Computed values

Q: What does r²SCAN give for CoPt5 (C2/m)?
A: The n(Co 3d) per atom summed over filled states is 7.6, the occupied Co 3d band center relative to the Fermi level is -2.81 eV, the n(Pt 5d) per atom summed over filled states is 9.0 and the occupied Pt 5d band center relative to the Fermi level is -3.50 eV.

Task: estimate the r2SCAN+rVV10 result for Ba3PbCl8 (#139).
Answer: n(Ba 5p) per atom summed over filled states 6.0, normalized first moment of the occupied Ba 5p projected density of states about the VBM -10.42 eV, n(Pb 6s) per atom summed over filled states 2.0, normalized first moment of the occupied Pb 6s projected density of states about the VBM -5.64 eV, n(Pb 6p) per atom summed over filled states 1.2 and n(Cl 3p) per atom summed over filled states 5.7

Task: estimate the r²SCAN result for HfRhAu2 (#63).
Answer: n(Hf 5d) per atom summed over filled states 3.0, occupied Hf 5d band center relative to the Fermi level -3.55 eV, n(Rh 4d) per atom summed over filled states 8.4, occupied Rh 4d band center relative to the Fermi level -2.57 eV, n(Au 5d) per atom summed over filled states 9.6 and occupied Au 5d band center relative to the Fermi level -5.49 eV

Task: estimate the r²SCAN result for BaB2C2 (#140).
Answer: n(Ba 5p) per atom summed over filled states 5.9, normalized first moment of the occupied Ba 5p projected density of states about the VBM -12.79 eV, n(B 2p) per atom summed over filled states 2.3, n(C 2p) per atom summed over filled states 3.6 and normalized first moment of the occupied C 2p projected density of states about the VBM -3.21 eV

Q: What does r2SCAN+rVV10 give for C11H9CeN2O7 (#2)?
A: The n(N 2p) per atom summed over filled states is 3.1, the normalized first moment of the occupied N 2p projected density of states about the VBM is -6.47 eV, the n(H 1s) per atom summed over filled states is 0.5, the normalized first moment of the occupied H 1s projected density of states about the VBM is -8.03 eV, the n(Ce 5d) per atom summed over filled states is 1.1 and the normalized first moment of the occupied Ce 5d projected density of states about the VBM is -6.30 eV.

Task: estimate the r²SCAN result for Gd3GaO6 (#36).
Answer: n(Gd 5d) per atom summed over filled states 1.2, normalized first moment of the occupied Gd 5d projected density of states about the VBM -2.30 eV, n(Gd 4f) per atom summed over filled states 7.1, normalized first moment of the occupied Gd 4f projected density of states about the VBM -2.08 eV, n(Ga 4s) per atom summed over filled states 0.5 and normalized first moment of the occupied Ga 4s projected density of states about the VBM -5.18 eV

Task: estimate the r²SCAN result for La2PdSn2 (#12).
Answer: n(Sn 5s) per atom summed over filled states 1.3, occupied Sn 5s band center relative to the Fermi level -7.48 eV, n(Sn 5p) per atom summed over filled states 2.9 and occupied Sn 5p band center relative to the Fermi level -2.12 eV

Task: estimate the r²SCAN result for NiCu3 (#59).
Answer: n(Ni 3d) per atom summed over filled states 9.0, occupied Ni 3d band center relative to the Fermi level -1.34 eV, n(Cu 3d) per atom summed over filled states 9.8 and occupied Cu 3d band center relative to the Fermi level -2.96 eV